Simulation summary

* Al2CuAg (space group P4/mmm): EAM (force field) (remark: doubtful: it relaxed to a cell whose proportions differ from the given one's by over 8%) frequency of the lowest Γ-point optical mode (negative values denote imaginary frequencies) 119.2 cm⁻¹